According to PBE, tetragonal MnCoH [#123] has a volume of the unit cell of 24.72 Å³ and a number of formula units Z of 1.

At the r2SCAN level, Ni4In [I4/m] shows a unit-cell volume of 122.6 Å³ and a number of formula units Z of 2.

At the r2SCAN level, Cs2CuAuI6 [I4/mmm] shows a unit cell volume of 826.4 Å³ and a number of formula units Z of 2.

At the PBEsol level, orthorhombic Na2CuSbS4 [#38] shows a cell volume V of 396.7 Å³ and a number of atoms in the cell of 16.